First-principles data

formula & symmetry & case & theory & Sn IS vs. CaSnO$_3$ or SnO$_2$ [mm/s] & quadrupolar splitting for Sn [mm/s] & EFG tensor eigenvalue V$_{zz}$ for Sn [×10²¹ V/m²] & η$_Q$(Sn) \\
\hline
CuAu4Sn & Pmmm & 119Sn Mössbauer spectrum & r2SCAN & 2.81 & 0.25 & -2.95 & 0.14 \\
Se$_3$SnTe & P6$_3$mc & Sn-119 Mossbauer data & r²SCAN+rVV10 & 3.12 & 0.54 & -6.50 & 0.00 \\